Computed values

compound; space group; case; theory; remark; result
Zr2Al; P63/mmc; on the lattice of Ti2Al; rev-vdW-DF2; -; min. optical phonon freq. at Γ (imag. as negative) 108.6 cm⁻¹
CaZn2Sb2; #164; -; r2SCAN + spin-orbit coupling; The undoped crystal's own electrons and holes change the coefficient by 10 μV/K or more up to 10¹⁹ per cm³ at 300 K, up to 10¹⁹ at 600 K and up to 10²⁰ at 900 K, and the second set's often at heavier doping and lower temperature too. Those values, of which some even have their sign reversed, hang on the overlap, and on giving electrons and holes the same relaxation time. r2SCAN can close a real gap. HSE06 gives these bands a gap of 0.27 eV; "undoped conductivity σ along lattice vector a divided by scattering time τ at 300 K 1.9 ×10¹⁸ per Ω m s; undoped conductivity σ along lattice vector a divided by scattering time τ at 600 K 5.1 ×10¹⁸ per Ω m s; undoped conductivity σ along lattice vector a divided by scattering time τ at 900 K 9.7 ×10¹⁸ per Ω m s; σc/τ (undoped, 300 K) 0.45 ×10¹⁸ per Ω m s; σc/τ (undoped, 600 K) 1.6 ×10¹⁸ per Ω m s; σc/τ (undoped, 900 K) 3.5 ×10¹⁸ per Ω m s"
perovskite Ti3AlC; -; -; PET-OMat-S (machine-learned potential); -; min. optical phonon freq. at Γ (imag. as negative) 225.3 cm⁻¹
film of cubic NiSi2(111) on trigonal ZrS2(0001); -; -; r2SCAN+rVV10 with HSE06 band edges; this method failed a lab check: a barrier's change between two metals on one substrate; "Schottky barrier to the conduction band 0.21 eV; Schottky barrier to the valence band 1.46 eV"